Computed values

Within r2SCAN+D4, Y2Ge2Te5 (P-3m1, No. 164) is found to have a net magnetic moment of 0.00 μB per formula unit. Within r²SCAN, Ba3Nb2O8 (R-3, No. 148) is found to have a total magnetic moment per formula unit of 0.00 μB. BaRh3Pb6 (Cmcm, No. 63) was studied in r²SCAN, where its total magnetic moment per formula unit equals 0.00 μ_B. Rh2CoAl (Fm-3m, No. 225) was studied in DFT-LDA, where its magnetic moment equals 2.96 μB/formula unit. FeCoB2 (I-4m2) was studied in AM05, where its magnetic moment equals 1.63 μB per formula unit. Cs4KAu5 (R-3m, No. 166) was studied in GGA-PBE, where its total spin moment per formula unit equals 0.00 μB. Er6Ga2Al (Immm, No. 71) was studied in r2SCAN+rVV10 (remark: 4f moments left out), where its total magnetic moment equals 0.00 μB per formula unit. Within r²SCAN, SrAgGe2 (Cmcm, No. 63) is found to have a magnetic moment of 0.00 μB per formula unit.